r²SCAN+rVV10 gives hexagonal Sm(OH)3 (remark: 4f moments left out) a magnetic moment of 0.00 μB per formula unit.

DFT-PBEsol gives orthorhombic Fe8Co4Ni3Pd (Pmm2) (remark: another spin order may be lower) a magnetic moment per formula unit of 28.29 μB.

DFT-HSE06 predicts that tetragonal AgCd2AlSe4 (I-42m) has a total magnetic moment of 0.00 μB/formula unit.

DFT-PBEsol predicts that tetragonal CaLaCo4As4 (P4/mmm) (remark: the magnetic order is undecided) has a magnetic moment of 2.63 μB per formula unit.

r²SCAN+rVV10 gives Rb2AcNpSe4 (P2/m) a net magnetic moment of 4.0 μB per formula unit.

DFT-r2SCAN predicts that monoclinic AuIn2GaO5 (C2/m) has a total spin moment per formula unit of 0.00 μB.

r²SCAN+U gives tetragonal Cs4NpO5 (I4) a total magnetic moment of 0.00 μB per formula unit.

DFT-r2SCAN gives cubic FeRu3Al4 (Im-3m) a total moment μ_tot of 0.00 μB per formula unit.

r²SCAN+rVV10 predicts that LiMnSb (P4/nmm) has a net moment per formula unit of 0.00 μB.

r²SCAN+rVV10 predicts that monoclinic Al2TeSe2 (Cc) has a total magnetic moment of 0.00 μB/formula unit.

DFT-r2SCAN gives tetragonal Mn4Pd5Sn4 (P-4m2) (remark: the magnetic order is undecided) a magnetic moment of 17.02 μB/formula unit.

DFT-r2SCAN gives orthorhombic silicon carbide (SiC) (Pbam) a total magnetic moment of 0.00 μB per formula unit.

r²SCAN+rVV10 predicts that monoclinic CrTi2Te4 (C2/m) has a net moment per formula unit of 6.00 μB.

DFT-r2SCAN gives tetragonal TiRh2Pt5BeSi (I4mm) a magnetic moment of 0.00 μB/formula unit.

r²SCAN+rVV10 predicts that monoclinic Na2MgGeS4 (Pc) has a magnetic moment per formula unit of 0.00 μB.

r²SCAN+rVV10 gives KCu2I3 (Cmc21) a total magnetic moment of 0.00 μB/formula unit.

revPBE gives rhombohedral Li2V3NbO8 (R-3m) (remark: another spin order may be lower) a magnetic moment of 5.77 μB per formula unit.

DFT-r2SCAN gives monoclinic TlFeS2 (C2/m) a total moment μ_tot of 0.00 μB per formula unit.

r²SCAN+rVV10 predicts that ZrN2O5 (P-1) has a net magnetic moment of 0.00 μB per formula unit.

DFT-r2SCAN predicts that tetragonal U3Al2Si3 (I4cm) has a magnetic moment of 0.00 μB per formula unit.

DFT-PBE predicts that Eu2TeSe (R-3m) (remark: another spin order may be lower) has a magnetic moment of 13.98 μB/formula unit.

LAK predicts that tetragonal Fe3Pt2Co3 (P-4m2) (remark: another spin order may be lower) has a total moment μ_tot of 15.45 μB per formula unit.

DFT-r2SCAN gives Sr3SbAs (R-3) a magnetic moment per formula unit of 0.00 μB.

DFT-r2SCAN gives trigonal CaEuCu2As2 (P-3m1) a magnetic moment of 7.01 μB/formula unit.

DFT-HSE06 predicts that ScAl3N4 (P3m1) has a total magnetization per formula unit of 0.00 Bohr magnetons.

DFT-r2SCAN gives hexagonal Pd2As a total spin moment of 0.00 μB per formula unit.

DFT-r2SCAN predicts that orthorhombic LiSi2N3 (Cmc21) has a net moment per formula unit of 0.00 μB.

DFT-PBEsol gives rhombohedral Y2ScNi9 (R-3m) a magnetic moment per formula unit of 0.48 μB.

DFT-r2SCAN predicts that RbKSn4 (Cm) has a total moment μ_tot of 0.00 μB per formula unit.

r²SCAN+rVV10 predicts that orthorhombic RaInPbH (Pmn21) has a total magnetic moment of 0.00 μB/formula unit.

r²SCAN+U predicts that Gd2Ni2O5 (P-1) (remark: the magnetic order is undecided) has a net magnetic moment of 3.00 μB per formula unit.

r²SCAN+U+rVV10 predicts that rhombohedral Mn23V2O50 (R-3) (remark: the magnetic order is undecided) has a total magnetic moment per formula unit of 71.00 μB.